{"formula": "MnFe2Zn", "sg": "P4/mmm", "xc": "DFT (r2SCAN)", "resistivity times mean free path along worst axis [×10⁻¹⁶ Ω m²]": 11.8, "spin polarisation of current [%]": 57}
{"formula": "vasilite (Pd16S7)", "case": "(111)-oriented surface, terminated by Pd over 3 Pd, 3 S and 9 Pd and, on the other side, terminated by S over 3 Pd", "xc": "DFT (r2SCAN)", "mean surface energy [J/m²]": 1.08, "mean tensile surface stress averaged over directions [N/m]": 0.5}
{"formula": "double perovskite MoLa2LiO6", "case": "Va_{O}⁰ (site 3 of 3), supercell size: 40 atoms", "xc": "DFT (r2SCAN)", "net spin moment of the cell [μB]": 6}
{"formula": "Sc2I2Cl", "sg": "C2/m", "xc": "r2SCAN+rVV10", "electrons per atom (filled shells, Sc 3d)": 1.8, "band centre from the valence band top (filled shells, Sc 3d) [eV]": -1.89, "electrons per atom (filled shells, I 5p)": 5.3, "band centre from the valence band top (filled shells, I 5p) [eV]": -3.70, "electrons per atom (filled shells, Cl 3p)": 5.4, "band centre from the valence band top (filled shells, Cl 3p) [eV]": -5.88}
{"formula": "IrBa3", "sg": "Cmmm", "xc": "r2SCAN+rVV10", "mean Bader basin volume (Ba) [Å³]": 50.0, "mean Bader basin volume (Ir) [Å³]": 45.0}
{"formula": "Zn6Mg7TlTe7Se7", "sg": "R3", "xc": "DFT (r2SCAN)", "theoretical band gap [eV]": 0.30}
{"formula": "NaAt", "sg": "Fm-3m", "xc": "DFT (r2SCAN)", "r2SCAN gap without the coupling [eV]": 3.25}
{"formula": "Sn2Hg3Ag4Se9", "sg": "P1", "case": "Va_{Se}, at (-0.04, 0.34, 0.41), Wyckoff 1a", "xc": "DD-RSH-CAM", "remark": "further charges may be stable", "transition level above valence band (+2/0) [eV]": 0.36, "transition level below conduction band (+2/0) [eV]": 0.86}
{"formula": "C15H14Cl2CuN6O2", "sg": "P-1", "xc": "r2SCAN+rVV10", "elastic constant (C11) [GPa]": 28.6, "elastic constant (C12) [GPa]": 11.7, "elastic constant (C13) [GPa]": 16.1, "elastic constant (C22) [GPa]": 18.7, "elastic constant (C23) [GPa]": 12.2, "elastic constant (C33) [GPa]": 26.1}
{"formula": "C6H7CdI2NO", "sg": "P-1", "xc": "r2SCAN+rVV10 shifted to the HSE06 gap", "refractive index at 589 nm (at 13° from a)": 1.74, "refractive index at 589 nm (at 23° from c)": 1.95, "refractive index at 589 nm (at 31° from b)": 2.07}
{"formula": "NbLuO4", "sg": "P2/c", "case": "Zr_{Lu}", "xc": "r2SCAN with HSE06 band edges", "remark": "further charges may be stable", "unpaired electrons (charge +1)": 0.00, "unpaired electrons (charge 0)": 1}
{"formula": "In5NiTi", "sg": "P4/mmm", "xc": "DFT (r2SCAN)", "lowest optical phonon at the zone centre (negative if imaginary) [cm⁻¹]": 74.12}
{"formula": "La2Ir4CuSi3", "sg": "P-4m2", "xc": "DFT (r2SCAN)", "states at the Fermi level per eV per atom of its element (La 5d)": 0.68, "states at the Fermi level per eV per atom of its element (La 4f)": 0.092, "states at the Fermi level per eV per atom of its element (Ir 5d)": 0.39, "states at the Fermi level per eV per atom of its element (Cu 3d)": 0.19, "states at the Fermi level per eV per atom of its element (Si 3p)": 0.42}
{"formula": "Mg2Si2AsP3", "sg": "C2", "case": "Va_{As}", "xc": "DD-RSH-CAM", "transition level above valence band (0/-1) [eV]": 1.37, "transition level below conduction band (0/-1) [eV]": 0.72}
{"formula": "Y2CrO6", "sg": "C2/c", "case": "(20-1) surface, ending in 2 O over O, from the bulk band edges", "xc": "hybrid DFT (HSE06)", "surface ionization energy [eV]": 7.83}
{"formula": "Cr6MnFe", "sg": "P4/mmm", "xc": "DFT (r2SCAN)", "field gradient Vzz (Mn) [×10²¹ V/m²]": -0.47, "field gradient's asymmetry (Mn)": 0.00, "quadrupole coupling size (Mn) [MHz]": 3.73, "highest NQR line (Mn) [MHz]": 1.12, "field gradient Vzz (Fe) [×10²¹ V/m²]": -0.05, "field gradient's asymmetry (Fe)": 0.00}
{"formula": "ordered InP0.8Sb0.2", "sg": "R3m", "xc": "MACE-MPA-0 (machine-learned potential)", "volume [Å³/atom]": 28.4}
{"formula": "CuLuPbSe3", "sg": "Cmcm", "xc": "DFT (r2SCAN)", "field gradient Vzz (Pb) [×10²¹ V/m²]": -8.40, "field gradient's asymmetry (Pb)": 0.66, "field gradient Vzz (Lu) [×10²¹ V/m²]": 2.63, "field gradient's asymmetry (Lu)": 0.53, "quadrupole coupling size (Lu) [MHz]": 222, "highest NQR line (Lu) [MHz]": 46.2}
{"formula": "CdSb-type ZnAs", "xc": "strained cells' stresses (r2SCAN+rVV10)", "longitudinal modulus, as AMSET was given it [GPa]": 136}
{"formula": "HgCeLi2Se4", "sg": "P2/m", "xc": "DFT (r2SCAN)", "energy of formation [eV/atom]": -1.24}
{"formula": "Zn2Au2Ag3", "sg": "Immm", "xc": "DFT (r2SCAN)", "plasma frequency [eV]": 7.68, "rms Fermi velocity [×10⁵ m/s]": 11.0, "resistivity times mean free path [×10⁻¹⁶ Ω m²]": 9.89, "lowest plasma frequency [eV]": 7.32, "highest plasma frequency [eV]": 8.34, "resistivity times mean free path along best axis [×10⁻¹⁶ Ω m²]": 9.07}
{"formula": "VTiN", "sg": "P4/mmm", "xc": "SCAN+rVV10", "volume [Å³/atom]": 11.3}
{"formula": "Mn4LaSi2", "sg": "P4_2/mnm", "xc": "DFT (r2SCAN)", "nearest neighbours (Mn–Si) [Å]": 2.56, "nearest neighbours (La–Si) [Å]": 3.10}
{"formula": "Ag2SnF8", "sg": "C2/m", "xc": "r2SCAN and HSE06", "static permittivity": 6.8}
{"formula": "Zn5Ti", "sg": "P2/m", "xc": "rVV10", "density of states within about 0.4 eV of the Fermi level [states/eV per atom]": 0.465}
{"formula": "BiPbSbB2O7", "sg": "R3", "xc": "DFT (r2SCAN)", "mean electron mass [m_e]": 0.60}
{"formula": "PuCaI6", "sg": "R-3", "xc": "r2SCAN+rVV10", "nearest neighbours (Pu–I) [Å]": 3.00, "nearest neighbours (Ca–I) [Å]": 3.12}
{"formula": "HfCoBr6", "sg": "P-31c", "xc": "hybrid DFT (HSE06)", "theoretical least direct gap [eV]": 3.60, "theoretical band gap with spin-orbit coupling [eV]": 3.54}
{"formula": "VY2O5", "sg": "C2/c", "xc": "hybrid DFT (HSE06)", "remark": "the magnetic order is undecided", "net moment [μB/atom]": 0.12}
{"formula": "Zn4AgNi", "sg": "C2/m", "xc": "DFT (r2SCAN)", "states at the Fermi level per eV per atom of its element (Ni 3d)": 0.54, "states at the Fermi level per eV per atom of its element (Ag 4d)": 0.029, "states at the Fermi level per eV per atom of its element (Zn 3d)": 0.006}
{"formula": "Al5Ti3", "sg": "P4/mmm", "case": "with the lattice vectors of Ti3Pd5", "xc": "DFT (LDA)", "density of states within about 0.2 eV of the Fermi level [states/eV per atom]": 1.340}
{"formula": "Bi2Cu2O2TeS", "sg": "P4mm", "case": "electrons", "xc": "HSE06+SOC", "Seebeck coefficient at 900 K (doping 1e+18 per cm³) [μV/K]": 12, "Seebeck coefficient at 900 K (doping 1e+19 per cm³) [μV/K]": -38, "Seebeck coefficient at 900 K (doping 1e+20 per cm³) [μV/K]": -156, "Seebeck coefficient at 900 K (doping 1e+21 per cm³) [μV/K]": -88}